DFT results

## monoclinic AlIn2Ga2As5 (Cm)
r2SCAN results
unit cell volume: 498.4 Å³
number of formula units Z: 2

## InSb (P4/nmm)
r2SCAN+D3(BJ) results
unit cell volume (Z = 2): 115.7 Å³
volume per atom: 28.92 Å³